| compound | space group | case | theory | result |
|---|---|---|---|---|
| tetragonal Ti4W5 | I4/mmm | +2.4% uniaxial strain along [100] | HSE06 | electronic density of states near the Fermi level (within about 0.2 eV) 0.811 states/eV per atom; strain energy 4.245 meV/atom; tension-positive uniaxial stress 4.576 GPa |
| La2Pt3AgSi4 | P-4m2 | neutral Si vacancy (site 2 of 3), 40-atom cell, from the pure elements | r2SCAN | E_form 1.8 eV |